At the HSE06 level, Sc3AsTe3 (P2_1/m) shows a computed energy band gap of 0.00 eV.

At the r²SCAN+rVV10 level, the cesium palladium rhodium sulfide Cs2Pd2RhS4 (Fmmm) shows an electric field gradient (EFG) V_zz at sulfur nuclei of 4.75 ×10²¹ V/m², a quadrupole asymmetry parameter for sulfur of 0.77, an unsigned quadrupole coupling constant (QCC) of S of 7.97 MHz and a highest S NQR frequency of 4.36 MHz.

According to HSE06 + spin-orbit coupling, electron carriers in yttrium tungsten nitride YWN3 (R3c) has a thermoelectric power at 600 K and a carrier density of 1e+18 cm⁻³ of -678 uV/K, a thermoelectric power at 600 K and a carrier density of 1e+19 cm⁻³ of -480 uV/K, a thermoelectric power at 600 K and a carrier density of 1e+20 cm⁻³ of -284 uV/K and a thermoelectric power at 600 K and a carrier density of 1e+21 cm⁻³ of -100 uV/K.

At the r²SCAN level, MgPd7As2 (I4/mmm) shows a resistivity–mean free path product along the worst axis of 21.1 ×10⁻¹⁶ Ω m².